Computed values

1. BaZn₂(AsO₄)₂ (P2₁/c), V_As center, 4e site (0.06, 0.09, 0.74): r²SCAN with HSE06 band edges number of singly occupied orbitals in the +3 charge state 0.00, number of singly occupied orbitals in the +2 charge state 1, number of singly occupied orbitals in the +1 charge state 0.00, number of singly occupied orbitals in the 0 charge state 1, number of singly occupied orbitals in the -1 charge state 0.00, number of singly occupied orbitals in the -2 charge state 1
2. 4M-YSeF, Zr_Y center, 2e site (0.54, 0.25, 0.37): r²SCAN with HSE06 band edges number of singly occupied orbitals in the +1 charge state 0.00, number of singly occupied orbitals in the 0 charge state 1, number of singly occupied orbitals in the -1 charge state 2
3. Ho₂Si₄CN₆ (P2₁/c), P_C center: r²SCAN with HSE06 band edges (remark: further charges may be stable) number of singly occupied orbitals in the +1 charge state 0.00, number of singly occupied orbitals in the 0 charge state 1, number of singly occupied orbitals in the -1 charge state 0.00
4. Ca₄NiO₆ (R3̄c), Cl_O center: r²SCAN with HSE06 band edges (remark: further charges may be stable) number of singly occupied orbitals in the +1 charge state 0.00, number of singly occupied orbitals in the 0 charge state 1
5. HfO2 (Pca21), As on O's site, site 4a at 0.13 0.43 0.36: r²SCAN with HSE06 band edges (remark: further charges may be stable) number of singly occupied orbitals in the +3 charge state 0.00, number of singly occupied orbitals in the +1 charge state 0.00, number of singly occupied orbitals in the 0 charge state 1, number of singly occupied orbitals in the -1 charge state 0.00
6. SrCu₂O₂ (I4₁/amd), V_Cu center: r²SCAN with HSE06 band edges (remark: further charges may be stable) number of singly occupied orbitals in the 0 charge state 1, number of singly occupied orbitals in the -1 charge state 0.00
7. PbIBr (Pnma), La_Pb center: r²SCAN+rVV10 with HSE06 band edges (remark: further charges may be stable) number of singly occupied orbitals in the +1 charge state 0.00, number of singly occupied orbitals in the 0 charge state 1
8. Mg2ZnTe3 (Cc), Fe on Mg's site, site 4a at 0 0.08 0: r²SCAN+rVV10 with HSE06 band edges (remark: further charges may be stable) number of singly occupied orbitals in the +1 charge state 5, number of singly occupied orbitals in the 0 charge state 4, number of singly occupied orbitals in the -1 charge state 3
9. CaGeSiO5 (C2/c), P on Si's site: r²SCAN with HSE06 band edges (remark: further charges may be stable) number of singly occupied orbitals in the +1 charge state 0.00, number of singly occupied orbitals in the 0 charge state 1
10. Sr2YAlTe5 (Cmc21), Zr on Y's site: r²SCAN+rVV10 with HSE06 band edges (remark: further charges may be stable) number of singly occupied orbitals in the +1 charge state 0.00, number of singly occupied orbitals in the 0 charge state 1
11. scheelite LuVO₄, F_O center: r²SCAN with HSE06 band edges number of singly occupied orbitals in the +1 charge state 0.00, number of singly occupied orbitals in the 0 charge state 1
12. Cu₂ZnSiSe₄ (Pmn2₁), P_Si center: r²SCAN with HSE06 band edges number of singly occupied orbitals in the +1 charge state 0.00, number of singly occupied orbitals in the 0 charge state 1, number of singly occupied orbitals in the -1 charge state 0.00
13. ScInTe3 (Cmc21), interstitial In: r²SCAN+rVV10 with HSE06 band edges (remark: further charges may be stable) number of singly occupied orbitals in the +2 charge state 1, number of singly occupied orbitals in the +1 charge state 0.00
14. Ca₆Sb₂AsP (P2₁/c), C_P center: r²SCAN+rVV10 with HSE06 band edges number of singly occupied orbitals in the +1 charge state 2, number of singly occupied orbitals in the 0 charge state 1, number of singly occupied orbitals in the -1 charge state 0.00
15. Sr₆CaHf(BO₃)₆ (R3̄), La_Sr center: r²SCAN with HSE06 band edges (remark: further charges may be stable) number of singly occupied orbitals in the +1 charge state 0.00, number of singly occupied orbitals in the 0 charge state 1
16. Ca₂LaNbO₆ (Pc), F_O center, Wyckoff site 2a, x = 0.97, y = 0.47, z = 0.81: r²SCAN with HSE06 band edges (remark: further charges may be stable) number of singly occupied orbitals in the +1 charge state 0.00, number of singly occupied orbitals in the 0 charge state 1
17. InAlP2 (P-4m2), Mg on Al's site: r²SCAN with HSE06 band edges number of singly occupied orbitals in the 0 charge state 1, number of singly occupied orbitals in the -1 charge state 0.00
18. Li₄SeO₅ (C2/c), Mg_Li center, crystallographic site 8f, atomic coordinates (0.2, 0.34, 0.15): r²SCAN with HSE06 band edges number of singly occupied orbitals in the +1 charge state 0.00, number of singly occupied orbitals in the 0 charge state 1, number of singly occupied orbitals in the -1 charge state 0.00
19. sinoite (Si₂ON₂), Ti_Si center: r²SCAN with HSE06 band edges number of singly occupied orbitals in the 0 charge state 0.00, number of singly occupied orbitals in the -1 charge state 1, number of singly occupied orbitals in the -2 charge state 0.00, number of singly occupied orbitals in the -3 charge state 1
20. Rb₂Te₃ (Pnma), As_Te center, Wyck. 4c, x/a = 0.38, y/b = 0.25, z/c = 0.17: r²SCAN+rVV10 with HSE06 band edges number of singly occupied orbitals in the +1 charge state 0.00, number of singly occupied orbitals in the 0 charge state 1, number of singly occupied orbitals in the -1 charge state 0.00
21. Sr₂ScSbO₆ (P2₁/c), N_O center, 4e site (0.31, 0.23, 0.03): r²SCAN with HSE06 band edges number of singly occupied orbitals in the +1 charge state 2, number of singly occupied orbitals in the 0 charge state 1, number of singly occupied orbitals in the -1 charge state 0.00
22. rhombohedral AlF₃, V_F center: r²SCAN with HSE06 band edges number of singly occupied orbitals in the +1 charge state 0.00, number of singly occupied orbitals in the 0 charge state 1, number of singly occupied orbitals in the -1 charge state 0.00
23. Ba₂Bi₂O₅ (P2₁/c), N_O center, Wyckoff site 2a, x = 0, y = 0, z = 0: r²SCAN with HSE06 band edges (remark: further charges may be stable) number of singly occupied orbitals in the +3 charge state 2, number of singly occupied orbitals in the -1 charge state 0.00
24. KTP-type RbTiO(PO₄), Ta_Ti center, Wyckoff site 4a, x = 0.13, y = 0.5, z = 0.57: r²SCAN with HSE06 band edges (remark: further charges may be stable; Its formation energy is below zero at every Fermi level, so either the crystal takes up this defect in bulk, or a competing phase that would limit it isn't listed) number of singly occupied orbitals in the +1 charge state 0.00, number of singly occupied orbitals in the 0 charge state 1